[r2SCAN+U] Li2FeAlO4 [C222_1, No. 20]: theoretical least direct gap = 3.56 eV
[PBEsol] ZrCu [P4/nmm]: density = 7.631 g/cm³, mean distance to the nearest neighbour = 2.682 Å, lattice constant a = 3.256 Å, lattice constant c = 6.355 Å, mean distance from the Zr site to its 14 nearest neighbours = 3.056 Å [experiment: ZrCu (amorphous, metallic glass): density 7.33 g/cm³]
[r²SCAN] Pt2CdZnGa2 [P4/nmm]: density = 10.68 g/cm³, energy above competing phases = 33 meV/atom, cohesive energy = 3.78 eV/atom, states at Fermi level = 0.36 per eV per atom
[r2SCAN+rVV10] TlAuI2 [R-3m, No. 166]: density = 7.71 g/cm³, cohesive energy = 2.55 eV/atom
[r2SCAN+rVV10] manganese trihydroxide (Mn(OH)3) [Cc, No. 9]: density = 3.42 g/cm³, energy above competing phases = 28 meV/atom, cohesive energy = 4.15 eV/atom
[SevenNet-l3i5+D3(BJ) (machine-learned potential)] BiSbTe3 [P2/m], sheet, 1 layer: cleavage energy = 0.45 J/m²
[PBE] Ti4Ru3Cu2 [I4/mmm]: net magnetic moment = 0.00 μB per atom
[r²SCAN] NaAgAu2 [P4/mmm, No. 123]: volume = 17.8 Å³ per atom
[PBEsol] spinel HgAl2S4 (remark: without LO-TO splitting): highest zone-center phonon frequency = 435 cm⁻¹
[PBE] lanthanum orthovanadate (LaVO4) [P4/nbm, No. 125], spin-restricted: density = 5.16 g/cm³, cohesive energy = 6.65 eV/atom
[PET-MAD, by classical dynamics at 300 K] diboron trioxide (B2O3) [I2_13, No. 199], temperature: 1200: linear thermal expansion at 300 K in dynamics under a universal potential = 16.7 10⁻⁶/K
[LDA] HfNbC2 [R-3m]: theoretical band gap = 0.00 eV
[PBEsol] MgRu2 [Fd-3m, No. 227], at the lattice parameters of MgCu2: mean distance to the nearest neighbour = 2.593 Å, mean distance from the Ru site to its 6 nearest neighbours = 2.452 Å
[PBEsol+DMFT at 600 K with U = 12 eV, paramagnetic] LiNiMnO4 [Imma, No. 74], u: 12.0, double counting: following, kelvin: 600: paramagnet's largest lasting local moment along one axis by DMFT = 3.0 μB, largest instantaneous local moment along one axis by DMFT = 3.15 μB
[r²SCAN] alpha-CaAlF5 [C2/c] (remark: without LO-TO splitting): highest zone-center phonon frequency = 699 cm⁻¹
[PBEsol+D3] Cd2PbS3 [I-4m2, No. 119] (remark: doubtful): hole mass (harmonic mean over directions) = 0.476 m_e